Crystal, Symmetry, System, Method, Remark, Result, observed
SnCoU, P-62m, -, r2SCAN, -, ΔE_hull 0.0 meV per atom; atomization energy per atom 4.69 eV atom⁻¹; electronic density of states at the Fermi level N(EF) 0.50 per eV per atom; γ_bare 3.57 mJ/(mol K²); mass density 11.71 g/cm3; E_form (SOC) -0.222 eV atom⁻¹, Sommerfeld coefficient = 60.9 mJ/(mol K²) (Fe2P type)
GaBa3S4Br, Pnma, -, r2SCAN+rVV10, -, lattice vibrational entropy at 50 K 53.1 J/(mol K); lattice vibrational entropy at 100 K 139.5 J/(mol K); lattice vibrational entropy at 200 K 263.7 J/(mol K); lattice vibrational entropy at 298 K 345.6 J/(mol K); lattice vibrational entropy at 600 K 497.7 J/(mol K); lattice vibrational entropy at 1000 K 611.1 J/(mol K), -
Au2Pd2Mn, C2/m, -, r2SCAN, -, ΔE_hull 30 meV per atom; atomization energy per atom 3.97 eV atom⁻¹; electronic density of states at the Fermi level N(EF) 0.33 per eV per atom; γ_bare 3.85 mJ/(mol K²); mass density 13.78 g/cm3; E_form (SOC) -0.319 eV atom⁻¹, -
PdB, Pnma, -, PBEsol+DMFT, -, Sommerfeld parameter γ 1.674 mJ/(mol K²), -
V2Co2Zn, P4/mbm, -, r2SCAN, -, ΔE_hull 128 meV per atom; atomization energy per atom 4.08 eV atom⁻¹; electronic density of states at the Fermi level N(EF) 0.50 per eV per atom; γ_bare 5.85 mJ/(mol K²); mass density 7.73 g/cm3, -
SnNi5, Cmmm, -, r2SCAN, -, ΔE_hull 51 meV per atom; atomization energy per atom 4.46 eV atom⁻¹; electronic density of states at the Fermi level N(EF) 0.98 per eV per atom; γ_bare 13.80 mJ/(mol K²); mass density 9.58 g/cm3; E_form (SOC) -0.038 eV atom⁻¹, -
ordered NbVS2.5Te1.5, Pm, -, PBEsol+DMFT, -, Sommerfeld parameter γ 25.590 mJ/(mol K²), -
FeMgSc3, Pmma, -, r2SCAN, -, ΔE_hull 114 meV per atom; atomization energy per atom 3.64 eV atom⁻¹; electronic density of states at the Fermi level N(EF) 0.74 per eV per atom; γ_bare 8.80 mJ/(mol K²); mass density 3.35 g/cm3, -
FeSi2, P4/mmm, "(101) surface, 4.8 Å film", PBEsol+DMFT, -, Sommerfeld parameter γ 5.037 mJ/(mol K²), -
Ni3Sr3Si7, Amm2, -, r2SCAN, -, ΔE_hull 41 meV per atom; atomization energy per atom 4.49 eV atom⁻¹; electronic density of states at the Fermi level N(EF) 0.34 per eV per atom; γ_bare 10.4 mJ/(mol K²); mass density 4.57 g/cm3, -
Zn4ZrMg2, Immm, -, r2SCAN, -, ΔE_hull 56 meV per atom; atomization energy per atom 2.34 eV atom⁻¹; electronic density of states at the Fermi level N(EF) 0.43 per eV per atom; γ_bare 7.14 mJ/(mol K²); mass density 5.47 g/cm3, -
PuAu2Br6, C2/c, -, r2SCAN+rVV10, -, ΔE_hull 72 meV per atom; atomization energy per atom 3.11 eV atom⁻¹; electronic density of states at the Fermi level N(EF) 0.54 per eV per atom; γ_bare 11.34 mJ/(mol K²); mass density 6.55 g/cm3; E_form (SOC) -0.858 eV atom⁻¹, -
NiY2La, P4/mmm, -, r2SCAN, -, ΔE_hull 69 meV per atom; atomization energy per atom 4.33 eV atom⁻¹; electronic density of states at the Fermi level N(EF) 1.11 per eV per atom; γ_bare 10.48 mJ/(mol K²); mass density 5.72 g/cm3, -
Rh6WMg, P4/mmm, -, r2SCAN, -, ΔE_hull 0.0 meV per atom; atomization energy per atom 5.59 eV atom⁻¹; electronic density of states at the Fermi level N(EF) 0.81 per eV per atom; γ_bare 15.36 mJ/(mol K²); mass density 12.14 g/cm3; E_form (SOC) -0.290 eV atom⁻¹, -
GaB2N2P, I-4m2, -, r2SCAN, -, minimum optical phonon frequency ω_min at the Γ point (imaginary modes negative) 215.4 cm⁻¹; mean linear thermal expansivity at 300 K 5.000 ppm/°C; CTE perpendicular to c at 300 K 6.658 ppm/°C; linear thermal expansion coefficient parallel to the c axis at 300 K 1.685 ppm/°C; Grüneisen parameter at 300 K 1.251; isobaric heat capacity at 300 K 90.48 J/(mol K), -
TiTaB3, Cmcm, "(001) surface, 7.7 Å film", PBEsol+DMFT, -, Sommerfeld parameter γ 5.720 mJ/(mol K²), -
GaAl3As4, Pm, -, PBEsol, -, minimum optical phonon frequency ω_min at the Γ point (imaginary modes negative) 61.19 cm⁻¹; mean linear thermal expansivity at 300 K 4.476 ppm/°C; Grüneisen parameter at 300 K 0.591; isobaric heat capacity at 300 K 179.52 J/(mol K); S(298.15 K) 231.36 J/(mol K), -
Ag5IrSc6, Immm, -, r2SCAN, -, ΔE_hull 6 meV per atom; atomization energy per atom 4.22 eV atom⁻¹; electronic density of states at the Fermi level N(EF) 0.69 per eV per atom; γ_bare 19.6 mJ/(mol K²); mass density 7.18 g/cm3; E_form (SOC) -0.424 eV atom⁻¹, -
Rh3SbTe5, Pm, -, "PET-MAD, harmonic, at constant volume, on a structure that the potential relaxed and DFT didn't", -, harmonic heat capacity at 298 K by a learned potential 215.1 J/(mol K), -
CoRh8, I4/mmm, at 4 GPa, PBEsol+DMFT, -, Sommerfeld parameter γ 39.951 mJ/(mol K²), -
NiIr3Si2, Pmc21, -, r2SCAN, -, ΔE_hull 74 meV per atom; atomization energy per atom 6.39 eV atom⁻¹; electronic density of states at the Fermi level N(EF) 0.53 per eV per atom; γ_bare 7.50 mJ/(mol K²); mass density 14.79 g/cm3; E_form (SOC) -0.479 eV atom⁻¹, -
amorphous Co75Zr20P5, -, -, r2SCAN, a learned potential made the glass; some cells are partly ordered, S_vib(300 K) 3.81 k_B per atom; phonon zero-point energy 33.7 meV per atom, -
V3S4, P63/m, -, r2SCAN, -, Cv(50 K) 22.4 J/(mol K); Cv(100 K) 72.1 J/(mol K); Cv(200 K) 132.3 J/(mol K); Cv(298 K) 153.3 J/(mol K); Cv(600 K) 168.7 J/(mol K); Cv(1000 K) 172.2 J/(mol K), -
Hf6VAs2, P-62m, "(10-10) surface, 12.7 Å film", PBEsol+DMFT, -, Sommerfeld parameter γ 23.877 mJ/(mol K²), -
Rh5Mg2Ge, Pbam, -, r2SCAN, -, ΔE_hull 72 meV per atom; atomization energy per atom 4.74 eV atom⁻¹; electronic density of states at the Fermi level N(EF) 0.72 per eV per atom; γ_bare 13.52 mJ/(mol K²); mass density 9.35 g/cm3, -
ScMg2CuTe4, I-42m, element: Cu, "r2SCAN+rVV10, harmonic", -, r2SCAN first phonon gap ω_top/ω_bottom (no gap = 1) 1.49; r2SCAN zero-point vibrational energy 26.9 meV per atom; harmonic vibrational entropy at 298 K from r2SCAN 322.4 J/(mol K); r2SCAN Cu-projected mean phonon frequency ⟨ω⟩ 111 cm⁻¹; copper mean force constant ⟨F⟩ calculated with r2SCAN 54 N/m; square root of the one-axis MSD of copper atoms at 0 K calculated with the r²SCAN functional 0.057 Å, -
glassy Ta2O5-HfO2-SiO2 (molar ratio 39.9:50.3:9.8), -, -, r2SCAN+rVV10, a learned potential made the glass, S_vib(300 K) 2.42 k_B per atom; phonon zero-point energy 72.4 meV per atom, -
NiTiB6N6F6, P312, -, "a learned potential, harmonic, at constant volume, without any electrons' part, on a structure that the potential relaxed and DFT didn't", -, harmonic heat capacity at 298 K by a learned potential 276 J/(mol K), -
YFeIn5, P4/mmm, -, PBEsol+DMFT, not the ground state, Sommerfeld parameter γ 21.777 mJ/(mol K²), -
Sr3Mg11, Immm, -, r2SCAN, -, ΔE_hull 61 meV per atom; atomization energy per atom 1.75 eV atom⁻¹; electronic density of states at the Fermi level N(EF) 0.55 per eV per atom; γ_bare 18.1 mJ/(mol K²); mass density 2.15 g/cm3, -
Ga2Ca3Ge2, C2/m, -, r2SCAN, -, ΔE_hull 57 meV per atom; atomization energy per atom 3.46 eV atom⁻¹; electronic density of states at the Fermi level N(EF) 0.29 per eV per atom; γ_bare 4.83 mJ/(mol K²); mass density 3.99 g/cm3, -
Al3Ni2Pt, P4/mmm, -, PBEsol+DMFT, -, Sommerfeld parameter γ 5.646 mJ/(mol K²), -